Computed values

We ran rMS-RPBEl on CuPt-ordered In2AsSb (space group No. 160) and found that its volume of the unit cell (hexagonal axes, 12 atoms) is 389.6 Å³.
When silicon(IV) selenide (space group No. 122) is calculated with TM, the volume of the unit cell is 302.1 Å³, the number of atoms in the cell is 12 and the volume per atom is 25.17 Å³.
When SnGe2Si2 (space group No. 8) is calculated with LDA, the volume of the unit cell is 455.9 Å³ and the number of formula units Z is 4.
We ran r2SCAN on intermetallic Mg2Ga (space group No. 189) and found that its volume of the unit cell is 177.0 Å³ and its number of formula units Z is 3.
We ran rev-vdW-DF2 on SnTaS3Se (space group No. 26) and found that its volume of the unit cell (12 atoms) is 274.1 Å³.
We ran SevenNet-l3i5 (machine-learned potential) on In2PSb (space group No. 156) and found that its volume of the unit cell is 126.6 Å³, its number of atoms in the cell is 4 and its volume per atom is 31.64 Å³.
We ran r2SCAN+rVV10 on Mg3O5Te (space group No. 2) and found that its volume of the unit cell (Z = 8) is 833.8 Å³ and its volume per atom is 11.58 Å³.
When YZr2Ag (space group P4mm) is calculated with r2SCAN, the volume of the unit cell is 94.72 Å³, the number of formula units Z is 1 and the volume per atom is 23.68 Å³.
We ran HSE06 on the strontium iron platinum oxide Sr2FePtO6 (space group No. 148) and found that its volume of the unit cell (hexagonal axes) is 363.0 Å³ and its number of atoms in the cell is 30.
When intermetallic TiNb2 (space group No. 194) is calculated with MS-PBEl, the volume of the unit cell is 106.5 Å³ and the number of formula units Z is 2.
We ran PET-OMAD-S (machine-learned potential) on intermetallic Ta3In (space group No. 123) and found that its volume of the unit cell is 73.57 Å³ and its number of atoms in the cell is 4.
We ran HISS on the strontium scandium oxide Sr2Sc2O5 (space group No. 12) and found that its volume of the unit cell (18 atoms) is 262.1 Å³.
We ran SOGGA on intermetallic V6NiPt3 (space group No. 38) and found that its volume of the unit cell is 263.8 Å³ and its number of formula units Z is 2.
We ran AM05 on rock-salt LaO (space group Fm-3m) and found that its volume of the unit cell is 132.3 Å³ and its number of formula units Z is 4.
We ran RPBE on CaWO4 (space group I41/a) and found that its volume of the unit cell (24 atoms) is 341.8 Å³ and its volume per atom is 14.24 Å³.
When the potassium praseodymium promethium selenide K3Pr2PmSe6 (space group No. 12) is calculated with r2SCAN+rVV10, the volume of the unit cell (Z = 2) is 735.8 Å³ and the volume per atom is 30.66 Å³.
We ran r2SCAN on the nickel germanide Ni3Ge4 (space group No. 12) and found that its volume of the unit cell (Z = 2) is 196.6 Å³.
We ran r2SCAN on the copper mercury aluminum sulfide CuHg2AlS4 (space group No. 82) and found that its volume of the unit cell (Z = 2) is 349.4 Å³.
When orthorhombic molybdenum nickel boride is calculated with PBEsol, the volume of the unit cell is 100.9 Å³, the number of atoms in the cell is 10 and the volume per atom is 10.09 Å³.
When the cadmium indium bismuth sulfide CdIn4Bi4S (space group No. 160) is calculated with PBEsol, the volume of the unit cell (hexagonal axes) is 1060 Å³ and the number of atoms in the cell is 30.
We ran rVV10 on the francium indium telluride FrInTe2 (space group No. 194) and found that its volume of the unit cell (Z = 2) is 318.5 Å³ and its volume per atom is 39.81 Å³.
When delafossite CuSmO2 is calculated with MACE-MPA-0 (machine-learned potential), the volume of the unit cell (hexagonal axes) is 202.0 Å³ and the number of atoms in the cell is 12.
We ran HSEsol on intermetallic CdIrNiGa (space group No. 216) and found that its volume of the unit cell is 226.5 Å³ and its number of formula units Z is 4.
When GaCsOTe (space group No. 25) is calculated with MACE-MPA-0 (machine-learned potential), the volume of the unit cell is 122.9 Å³ and the number of formula units Z is 1.